First-principles data

cubic perovskite CaNbO3 (Pm-3m) was studied in LDA, where its cell volume V (5 atoms) equals 63.25 Å³ and its volume per atom equals 12.65 Å³.
orthorhombic RbTlGeCl5Br (Imm2) was studied in PET-OMAD-S (machine-learned potential), where its cell volume V equals 482.1 Å³ and its number of formula units Z equals 2.
Within SevenNet-0 (machine-learned potential), monoclinic Rb2TiF4Cl2 (C2/m) is found to have a cell volume V of 402.7 Å³ and a number of formula units Z of 2.
Within r2SCAN, β-tin silicon is found to have a cell volume V (4 atoms) of 61.00 Å³.
Within r2SCAN+rVV10, RbAlTi2N4 (R-3m) is found to have a cell volume V (hexagonal axes, Z = 3) of 268.1 Å³.
Within r2SCAN, tetragonal VRh8 (I4/mmm) is found to have a cell volume V (Z = 2) of 245.0 Å³.
Y2SbTe (C2/m) was studied in HSE06, where its cell volume V (Z = 2) equals 234.8 Å³.
Within r2SCAN, orthorhombic MnNi4 (Immm) is found to have a cell volume V of 111.7 Å³ and a number of atoms in the cell of 10.
Sc2GeTe (P-3m1) was studied in MACE-MPA-0 (machine-learned potential), where its cell volume V (Z = 4) equals 377.7 Å³.
Within MACE-MPA-0 (machine-learned potential), Cs2PbSeSO8 (R3m) is found to have a cell volume V (hexagonal axes) of 722.7 Å³ and a number of atoms in the cell of 39.
B20 manganese monosilicide was studied in r2SCAN, where its cell volume V equals 94.80 Å³ and its number of formula units Z equals 4.
tetragonal K2TeO4 (potassium tellurate) (I4/mmm) was studied in PBEsol, where its cell volume V equals 209.4 Å³, its number of formula units Z equals 2 and its volume per atom equals 14.96 Å³.